DFT results

Calculations on Al<sub>2</sub>TiLa<sub>3</sub>O<sub>9</sub> in P-3m1 with PBEsol yield a unit cell volume (15 atoms) of 168.3 Å³.

With r2SCAN, we obtain for RhCoSc<sub>2</sub> in P4/mmm a unit-cell volume (4 atoms) of 64.48 Å³.

With r2SCAN, we obtain for cubic barium zirconium oxide a unit cell volume (Z = 1) of 74.80 Å³ and a volume per atom of 14.96 Å³.

With OFR2, we obtain for Al<sub>2</sub>CuW in I4/mmm a volume of the unit cell of 112.4 Å³ and a number of atoms in the cell of 8.

With LDA, we obtain for TiSc<sub>2</sub>SiO<sub>7</sub> in Cm a cell volume V of 260.0 Å³, a number of formula units Z of 2 and a volume per atom of 11.82 Å³.

Calculations on InFeF<sub>6</sub> in R-3 with r²SCANh (remark: not the ground state) yield a unit-cell volume (hexagonal axes) of 327.9 Å³ and a number of atoms in the cell of 24.

Calculations on Mg3Al2O6 in R3m with HSEsol yield a volume of the conventional unit cell (hexagonal axes) of 337.9 Å³ and a number of atoms in the cell of 33.

Calculations on magnesium telluride in P6<sub>4</sub>22 with r²SCAN+rVV10 yield a cell volume (Z = 3) of 178.0 Å³.

Calculations on MnCoTe in F-43m with SevenNet-l3i5 (machine-learned potential) yield a cell volume of 201.7 Å³ and a number of atoms in the cell of 12.

With r2SCAN, we obtain for Pd<sub>5</sub>ScS in P4/mmm a unit cell volume (Z = 1) of 109.8 Å³.

With SCAN+rVV10, we obtain for Sc<sub>2</sub>Ca<sub>2</sub>O<sub>5</sub> in P4/mmm a unit cell volume of 121.4 Å³, a number of atoms in the cell of 9 and a volume per atom of 13.49 Å³.

With r²SCAN+rVV10, we obtain for ZnRuMnV in F-43m (remark: doubtful) a unit-cell volume of 211.0 Å³, a number of atoms in the cell of 16 and a volume per atom of 13.19 Å³.